Computed values

We ran MACE-MPA-0 (machine-learned potential) on W2MoN3 in Amm2 and found that its cell volume is 118.2 Å³ and its number of formula units Z is 2.
When Pb3Sn3S4Se2 in C2/m is calculated with PET-MAD-S 1.6 (machine-learned potential), the cell volume is 640.9 Å³ and the number of formula units Z is 2.
We ran HISS on Mn2SnSe4 in Cmmm and found that its cell volume is 329.0 Å³ and its number of formula units Z is 2.
We ran r2SCAN on La4TaN5 in I4 and found that its cell volume is 336.6 Å³ and its number of atoms in the cell is 20.
We ran LDA on Al2AsSb in P3m1 and found that its cell volume is 204.3 Å³ and its number of formula units Z is 2.
We ran PET-OMAD-S+D3(BJ) (machine-learned potential) on Zn2CdBeS2Te2 in Pm and found that its cell volume (Z = 1) is 180.8 Å³ and its volume per atom is 22.60 Å³.
We ran r2SCAN on RbBaLaTi3O9 in Pmn2_1 and found that its cell volume is 376.2 Å³, its number of formula units Z is 2 and its volume per atom is 12.54 Å³.
We ran r2SCAN+U on FeAuO3 in Pnma and found that its cell volume (Z = 4) is 231.2 Å³.